Calculated properties

With r²SCAN, we obtain for Y2Ni15Ag2 [R-3m] a volume of the conventional unit cell (hexagonal axes, Z = 3) of 734.2 Å³. With PET-OMAD-S (machine-learned potential), we obtain for B5Al3P5As3 [P3m1] a unit cell volume of 245.0 Å³, a number of atoms in the cell of 16 and a volume per atom of 15.31 Å³. Calculations on YMnInO5 [P21/c] with r2SCAN+U yield a unit cell volume (32 atoms) of 376.3 Å³. Calculations on Sc2SnS [R-3m] with r²SCAN yield a volume of the unit cell (hexagonal axes, 12 atoms) of 250.5 Å³. Calculations on Al2GaBNP3 [Amm2] with SevenNet-0 (machine-learned potential) yield a volume of the conventional unit cell of 254.5 Å³ and a number of formula units Z of 2. Calculations on Cs2GeP2 [Ibam] with HSE yield a volume of the unit cell of 696.2 Å³ and a number of formula units Z of 4. With GGA-PBE, we obtain for Rb2MnCl4 [P21/m] a cell volume (14 atoms) of 483.3 Å³. Calculations on SrNiSiN [P4/nmm] with SevenNet-0 (machine-learned potential) (remark: doubtful: it relaxed to a cell whose proportions differ from the given one's by over 8%) yield a conventional cell volume of 126.4 Å³, a number of atoms in the cell of 8 and a volume per atom of 15.79 Å³. Calculations on SnS [Pnma] with DFT-LDA yield a cell volume V of 184.9 Å³, a number of atoms in the cell of 8 and a volume per atom of 23.11 Å³. Calculations on Ba4TeSeI2 [P2/m] with r2SCAN+rVV10 yield a unit cell volume of 323.8 Å³, a number of atoms in the cell of 8 and a volume per atom of 40.48 Å³. With HISS, we obtain for SrZn2AlGe [I4mm] a volume of the conventional unit cell of 205.0 Å³ and a number of atoms in the cell of 10. With BEEF-vdW, we obtain for Hf2Si [I4/mcm] a unit cell volume of 223.9 Å³ and a number of formula units Z of 4. Calculations on Si3C2Ge [Imm2] with GGA-PBEsol yield a conventional cell volume of 156.1 Å³ and a number of formula units Z of 2. With r2SCAN+D3(BJ)-ATM, we obtain for Th2NAsO [P3m1] a unit-cell volume (5 atoms) of 98.99 Å³. Calculations on TaRh2 [I41/amd] with PET-OMat-S (machine-learned potential) yield a unit cell volume of 364.9 Å³, a number of formula units Z of 8 and a volume per atom of 15.21 Å³. With r2SCAN+U, we obtain for KNaAg3F5 [I4mm] a cell volume V of 303.0 Å³ and a number of atoms in the cell of 20.